Computed values

Within DFT-LDA, ordered Hg0.25Cd0.75Se0.25Te0.75 in P3m1, trigonal is found to have a volume of the unit cell of 257.1 Å³ and a number of atoms in the cell of 8.

Within PET-MAD-S 1.6+D3(BJ) (machine-learned potential), ordered SnS1.75Se0.25 in Pm, monoclinic is found to have a volume of the unit cell (12 atoms) of 279.6 Å³.

Within N12, Nb2Co in I4/mmm, tetragonal is found to have a volume of the unit cell of 91.04 Å³ and a number of formula units Z of 2.

Within r2SCAN meta-GGA, NiGaSn in F-43m, cubic is found to have a volume of the unit cell of 206.4 Å³ and a number of atoms in the cell of 12.